{"formula": "Li₃Sc₃Mo₄S₁₄", "sg": "P1", "xc": "r2SCAN with the gap of HSE06, with independent particles", "largest principal refractive index at 1310 nm": 3.13}